Computed values

Task: estimate the GGA-PBEsol result for ordered Hf0.5Ti1.5MoPt (I4mm).
Answer: volume per atom 16 Å^3/atom

Q: What does r²SCAN give for AlFe3Y2 (R-3m)?
A: The volume per atom is 18 Å^3/atom.

Q: What does r²SCAN give for Be4Te3Se (P-4m2)?
A: The volume per atom is 21 Å^3/atom.

Task: estimate the r²SCAN result for PtSr2Si3 (Fmmm).
Answer: volume per atom 23 Å^3/atom